Calculated properties

Zn2Ta2O7 (space group C2/c) by r2SCAN -> unit cell volume 594.0 Å³, number of formula units Z 4
WSi2 (space group P6/mmm) by PBEsol -> unit cell volume (3 atoms) 41.17 Å³
LaHfNO2 (space group I212121) by SevenNet-l3i5+D3(BJ) (machine-learned potential) -> unit cell volume 276.1 Å³, number of formula units Z 4, volume per atom 13.81 Å³
Ti2CS MAX phase by PBEsol -> unit cell volume 96.72 Å³, number of atoms in the cell 8
hcp Ar (space group P63/mmc, hexagonal) by r²SCAN+rVV10 -> unit cell volume 68.87 Å³, number of atoms in the cell 2, volume per atom 34.44 Å³
monoclinic Lu5Cu3O12 (space group Pc, monoclinic) by r²SCAN+U -> unit cell volume (40 atoms) 496.0 Å³
cubic Hg2CuSn (space group Fm-3m, cubic) by PET-OMat-S (machine-learned potential) -> unit cell volume 358.2 Å³, number of atoms in the cell 16
KPtO6I (space group P312) by PBEsol -> unit cell volume 140.2 Å³, number of formula units Z 1
YCuMoWO8 (space group P1) by PET-OMat-S (machine-learned potential) -> unit cell volume 159.8 Å³, number of formula units Z 1
tetragonal Ba2Na3Se2Te2 (space group I4/mmm, tetragonal) by r2SCAN -> unit cell volume 589.7 Å³, number of formula units Z 2
anatase (TiO2) by vdW-DF-C09 -> unit cell volume (Z = 4) 136.3 Å³
Hg2Al4SnSiAs8 (space group C2) by r²SCAN+rVV10 -> unit cell volume 771.8 Å³, number of atoms in the cell 32, volume per atom 24.12 Å³
tetragonal V2FeIr9 (space group P4/mmm, tetragonal) by SevenNet-0 (machine-learned potential) (remark: not the ground state) -> unit cell volume (12 atoms) 167.9 Å³, volume per atom 13.99 Å³
orthorhombic MgCr2V2S8 (space group Imm2, orthorhombic) by r2SCAN -> unit cell volume 488.3 Å³, number of formula units Z 2
rock-salt NaF (space group Fm-3m, cubic) by PET-MAD (a learned potential that was trained on r²SCAN), at its own relaxed structure and not DFT's -> unit cell volume (Z = 4) 96.96 Å³
cubic CoFeAs (space group F-43m, cubic) by MS-B86bl -> unit cell volume (12 atoms) 156.4 Å³